Calculations on L21 Ni₂TiGa with revPBE+D3 yield a unit cell volume (Z = 4) of 193.8 Å³ and a volume per atom of 12.11 Å³.
With PBE, we obtain for ScGa2Al3N6 in Cm a volume of the conventional unit cell (24 atoms) of 279.3 Å³.
Calculations on LaAgO2 in R-3m with PBE yield a unit-cell volume (hexagonal axes, 12 atoms) of 240.2 Å³.
With PBEsol, we obtain for trigonal Sr₃NiBi₂O₉ in #164 a cell volume of 204.5 Å³ and a number of formula units Z of 1.
With LDA, we obtain for monoclinic Ca₂GeS₃ in #15 a unit cell volume (Z = 4) of 502.4 Å³.
With r²SCAN, we obtain for Sm6ReO12 in R-3 a unit cell volume (hexagonal axes) of 825.9 Å³, a number of formula units Z of 3 and a volume per atom of 14.49 Å³.
Calculations on HfTi2Zn in P4/mmm with HSE06 yield a unit cell volume (Z = 1) of 69.49 Å³ and a volume per atom of 17.37 Å³.
With PBEsol, we obtain for tetragonal SrRuSi₃ in #107 a conventional cell volume of 177.9 Å³ and a number of atoms in the cell of 10.
With PET-OMAD-S (machine-learned potential), we obtain for trigonal MgSn₂Se₂Te in #156 a cell volume (6 atoms) of 156.9 Å³.
With PBE, we obtain for orthorhombic Si₃CGe₂ in #44 a unit cell volume of 209.1 Å³ and a number of formula units Z of 2.
Calculations on cubic ScCu₄Sn in #216 with PET-MAD-S 1.6 (machine-learned potential) yield a conventional cell volume (Z = 4) of 348.9 Å³.
Calculations on monoclinic Ba₅Ga₂Bi₅ in #12 with PBEsol yield a cell volume of 865.7 Å³, a number of formula units Z of 2 and a volume per atom of 36.07 Å³.
Calculations on hexagonal Co₆VSi₄ in #187 with PBEsol yield a unit cell volume of 123.7 Å³ and a number of formula units Z of 1.
With HSE06+D3, we obtain for rhombohedral Sb₂Te₃ (antimony tritelluride) in #166 a conventional cell volume (hexagonal axes, Z = 3) of 456.4 Å³.
With PET-OMat-S (machine-learned potential), we obtain for Hf6TaB7 in C2/m a unit cell volume (28 atoms) of 385.6 Å³.
Calculations on Ca2NiAu3Ga4 in P-4m2 with HSE06 yield a unit-cell volume of 195.7 Å³ and a number of atoms in the cell of 10.
Calculations on tetragonal ordered Ba₀.₅Sr₂.₅Zn₂ in #123 with r²SCAN yield a cell volume V (10 atoms) of 349.0 Å³.
With PET-OMat-S (machine-learned potential), we obtain for monoclinic PbGe₃STe₃ in #8 a volume of the conventional unit cell of 459.2 Å³, a number of formula units Z of 2 and a volume per atom of 28.70 Å³.
Calculations on orthorhombic Na₃Ac₂(BO₃)₃ in #38 with r²SCAN yield a unit-cell volume of 458.0 Å³, a number of formula units Z of 2 and a volume per atom of 13.47 Å³.
Calculations on ferroelectric orthorhombic hafnium dioxide with SevenNet-l3i5 (machine-learned potential) yield a unit cell volume (12 atoms) of 135.3 Å³ and a volume per atom of 11.27 Å³.
With MACE-MPA-0 (machine-learned potential), we obtain for Rb2CdCl4 in I4/mmm a cell volume of 467.2 Å³ and a number of atoms in the cell of 14.
Calculations on Li12FeCr3Ti4O20 in Pm with r2SCAN+U yield a unit-cell volume (40 atoms) of 354.4 Å³ and a volume per atom of 8.860 Å³.
With PBEsol, we obtain for orthorhombic Y₂Sc₂GaN₅ in #71 a volume of the unit cell (Z = 2) of 245.4 Å³ and a volume per atom of 12.27 Å³.
With r²SCAN, we obtain for triclinic CuNb₂S₅O in #1 a unit-cell volume of 191.9 Å³ and a number of atoms in the cell of 9.